{"compound": "SrPdAlSi₂", "space_group": "I4̄m2", "method": "PBEsol", "conventional cell volume (Z = 2) [Å³]": 182.0, "volume per atom [Å³]": 18.20}
{"compound": "Ba₂MgO₂I₂", "space_group": "I4/mmm", "method": "SevenNet-0 (machine-learned potential)", "unit cell volume (14 atoms) [Å³]": 396.0}
{"compound": "ThAu", "space_group": "Cmcm", "method": "MACE-MPA-0 (machine-learned potential)", "unit cell volume [Å³]": 211.5, "number of formula units Z": 4, "volume per atom [Å³]": 26.43}
{"compound": "Sc₂InGaO₆", "space_group": "R3", "method": "PBEsol", "volume of the conventional unit cell (hexagonal axes) [Å³]": 341.5, "number of atoms in the cell": 30}